DFT results

MnAu2 (I4/mmm)
functional: PBEsol+DMFT
largest paramagnetic-state d-shell local moment at long times: 3.902 μ_B
maximum short-time (τ = 0) d-shell moment: 3.989 μ_B

ThAuSi(11-22) surface (P-6m2, hexagonal)
functional: r2SCAN meta-GGA
work function Φ: 3.5 eV